Within r2SCAN+rVV10 shifted to the HSE06 gap, tetragonal CsRb(SeH)2 (I4/m) is found to have an index of refraction at 589 nm for light polarized perpendicular to the c-axis of 2.04 and a refractive index at 589 nm for light polarized along c of 1.91.
monoclinic HfTaNbTe6 (Cm) was studied in PET-OMat-S (machine-learned potential) (remark: doubtful: it includes the strain energy of another functional's geometry), where its formation enthalpy equals -0.5 eV atom⁻¹.
Within DD-RSH-CAM, a Cl_O center in monoclinic PdGeO4 (C2/m) (lattice site 4i, frac. coords [0.11, 0, 0.38]) (remark: further charges may be stable) is found to have a (+/0) CTL above the VBM of 2.48 eV and a (+/0) CTL below the CBM of 1.59 eV.
Within MACE-MPA-0 (machine-learned potential), tetragonal In2SbSe (P4/mmm) is found to have a formation enthalpy of -0.3 eV atom⁻¹.
Within r2SCAN+rVV10 with HSE06 band edges, a Si_Ga center in monoclinic GaAl2Sb3 (Cc) (at the chemical potential limit most favorable to the defect) is found to have a formation energy in the +1 charge state with the Fermi level at the valence band maximum of 0.16 eV, a formation energy in the 0 charge state with the Fermi level at the valence band maximum of 1.64 eV and a formation energy in the -1 charge state with the Fermi level at the valence band maximum of 2.85 eV.
Within HSE06, tetragonal TaAgZn2 (P4mm) is found to have a formation enthalpy of 0.1 eV atom⁻¹.
Within HSE06 + SOC, p-type carriers in monoclinic NaBaScSi2O7 (P2_1/m) is found to have a thermoelectric power at 600 K and a carrier density of 1e+18 cm⁻³ of 759 uV/K, a thermoelectric power at 600 K and a carrier density of 1e+19 cm⁻³ of 561 uV/K, a thermoelectric power at 600 K and a carrier density of 1e+20 cm⁻³ of 363 uV/K and a thermoelectric power at 600 K and a carrier density of 1e+21 cm⁻³ of 170 uV/K.
Within r²SCAN, tetragonal Sr2NiN2 (I4/mmm) is found to have an energy above the convex hull of 0.0 meV/atom, an E_coh of 4.29 eV atom⁻¹ and a theoretical density of 4.79 g/cc.